formula	symmetry	method	result
B1 InN	-	GGA-PBEsol	unit-cell volume (8 atoms) 103.1 Å³
S6 Sn1 Ta2	C2/m	rVV10	unit cell volume 425.2 Å³; number of atoms in the cell 18
Mg2 S1 Te1	P3m1	AM05	volume of the conventional unit cell 113.6 Å³; number of formula units Z 1
Cd1 O6 Sn2 Zn1	R3	r²SCAN+D3(BJ)	conventional cell volume (hexagonal axes) 352.7 Å³; number of formula units Z 3; volume per atom 11.76 Å³
As2 Be1 Si1	Pmc21	r²SCAN	volume of the unit cell (Z = 2) 151.5 Å³
TlInAl2Po4	P4/nbm	r²SCAN	unit cell volume 538.2 Å³; number of atoms in the cell 16
Al1 Mn3 Nb2	P4/mmm	PET-OMat-S (machine-learned potential)	cell volume (Z = 1) 83.86 Å³; volume per atom 13.98 Å³
S3 Se1 Sn2 Zn2	P3m1	SCAN	unit cell volume 211.4 Å³; number of formula units Z 1
TaNbAsN	Pc	GGA-PBE	cell volume V (Z = 2) 132.6 Å³
H4 Rb4 S1 Se2 Te1	Cm	GGA-PBEsol	unit cell volume (24 atoms) 689.9 Å³
La1 N1 Pd1 Si1	P4/nmm	HISS	conventional cell volume 131.6 Å³; number of atoms in the cell 8
Br1 F2 Rb1	P63/mmc	PET-OMat-S (machine-learned potential)	volume of the conventional unit cell 229.8 Å³; number of formula units Z 2; volume per atom 28.72 Å³
Sc3Fe2Cu	P4/mmm	r²SCAN	unit cell volume 93.93 Å³; number of formula units Z 1; volume per atom 15.66 Å³
Ni1 Zn1	C2/m	GGA-PBE	conventional cell volume 48.40 Å³; number of formula units Z 2
Ge1 Si1 Ta1 Zr1	Pmn21	GGA-PBE	volume of the unit cell (Z = 2) 141.0 Å³
Ca1 Sc1 Se2	P4/mmm	MACE-MPA-0 (machine-learned potential)	volume of the conventional unit cell (4 atoms) 92.91 Å³; volume per atom 23.23 Å³
Li2KInCl6	R-3	MACE-MPA-0 (machine-learned potential)	unit cell volume (hexagonal axes, Z = 3) 832.3 Å³
Bi1 La1 O6 Sc2	P-3m1	MACE-MPA-0 (machine-learned potential)	unit-cell volume 150.6 Å³; number of atoms in the cell 10
Hg3 Se4 Sn1	I-42m	MACE-MPA-0 (machine-learned potential)	volume of the conventional unit cell (16 atoms) 533.2 Å³; volume per atom 33.33 Å³
Ag1 Cl1	P63/mmc	r²SCAN+rVV10	volume of the conventional unit cell (4 atoms) 98.84 Å³
Sc5Ni2Sn	I4/mcm	r²SCAN	cell volume V (Z = 4) 642.6 Å³
Ag1 Bi1 Cu1 K4 Sb1	Cm	N12	volume of the conventional unit cell 548.4 Å³; number of atoms in the cell 16
Se5 Ta1 V1	Pmm2	PET-MAD-S 1.6 (machine-learned potential)	unit cell volume 446.5 Å³; number of formula units Z 2
La1 O6 Ta1 Zr1	Pna21	r²SCAN	unit-cell volume (36 atoms) 485.6 Å³